Calculated properties

C15H13Cl2N3O5 (Cc) was studied in r²SCAN+rVV10 shifted to the HSE06 gap, where its refractive index at long wavelengths equals 1.74, its electronic permittivity equals 3.03, its refractive index at 589 nm equals 1.78, its birefringence at long wavelengths equals 0.086, its birefringence at 589 nm equals 0.094 and its Abbe number equals 29.
Eu6CrSi2S14 (P3) was studied in r2SCAN meta-GGA, where its field gradient Vzz (Cr) equals 0.49 ×10²¹ V/m², its field gradient's asymmetry (Cr) equals 0.00, its quadrupole coupling size (Cr) equals 1.77 MHz and its highest NQR line (Cr) equals 0.885 MHz.
ThGeO4 (I41/amd) was studied in r2SCAN meta-GGA, where its shear modulus equals 56 GPa and its Young's modulus equals 152 GPa.
Se2S (P21/c) was studied in r2SCAN meta-GGA, where its hole mass in the heaviest direction equals 2.88 mₑ, its holes' distance to the next band at their edge equals 0.40 eV, its holes' least distance to the next band, among the states near their edge equals 0.02 eV and its distance from the holes' edge to the other spin's equals 0.00 eV.